Crystal	Space group	Theory	Result
ZrIr	Cmcm	r2SCAN meta-GGA	unit cell volume 292.8 Å³; number of formula units Z 8; volume per atom 18.30 Å³
C6H6In2F2O4	P-1	r²SCAN+D4	unit cell volume (20 atoms) 214.8 Å³
CdZn3S3Se	P3m1	DFT-LDA	unit cell volume 166.5 Å³; number of atoms in the cell 8
LiAu(OH)2	Ibam	r²SCAN+D4	unit cell volume 264.0 Å³; number of formula units Z 4; volume per atom 11.00 Å³
D022 tantalum trialuminide	-	SCAN	cell volume V 123.8 Å³; number of formula units Z 2; volume per atom 15.47 Å³
Rb3Sc2AlF12	P-1	r2SCAN meta-GGA	unit cell volume (72 atoms) 1124 Å³
NaCuSe	P4/nmm	HSEsol	conventional cell volume (6 atoms) 110.5 Å³
Hg2SbBr	R3m	PBE+D3(BJ)	volume of the unit cell (hexagonal axes) 426.8 Å³; number of formula units Z 3; volume per atom 35.57 Å³
In5GaP6	P31m	GGA-PBEsol	cell volume V (Z = 1) 292.9 Å³
CsTl3Te4	I422	r²SCAN+rVV10	conventional cell volume (Z = 2) 577.6 Å³
ZrTiGe2	Pmn21	PET-OMat-S (machine-learned potential)	unit cell volume 141.4 Å³; number of atoms in the cell 8
FeHfN2	R-3m	r2SCAN meta-GGA	volume of the conventional unit cell (hexagonal axes) 129.8 Å³; number of atoms in the cell 12